Compound, Method, Spacing [Å]
In(101)/orthorhombic perovskite-type NaTaO3(120), r2SCAN+rVV10, 2.32